First-principles data

Task: estimate the r²SCAN result for TiAgZn in P-6m2, no. 187 (at the lattice parameters of HfAgZn).
Answer: density of states within about 0.2 eV of the Fermi level 0.893 states/eV per atom and mean Fermi velocity 3.067 10⁵ m/s

Q: What does r²SCAN give for YRhIn2 in Cmcm (+1.6% biaxial strain in the (100) plane, other dimensions held)?
A: The density of states within about 0.2 eV of the Fermi level is 0.539 states/eV per atom, the energy relative to the unstrained cell is 6.668 meV/atom and the mean in-plane stress, positive in tension is 2.920 GPa.

Task: estimate the TM result for CuCrTe2 in R-3m, no. 166 (P = 4 GPa).
Answer: density of states within about 0.2 eV of the Fermi level 0.338 states/eV per atom, mean Fermi velocity 3.896 10⁵ m/s, spin polarisation near the Fermi level -27.40 % and largest spin moment on one atom 2.742 μB

Task: estimate the SOGGA result for WMoRh2 in P4/mmm, no. 123.
Answer: density of states within about 0.2 eV of the Fermi level 0.468 states/eV per atom, mean Fermi velocity 7.230 10⁵ m/s, shear modulus (Hill average) 173.5 GPa, Young's modulus (Hill average) 440.5 GPa, elastic constant C11 644.7 GPa and elastic constant C12 99.33 GPa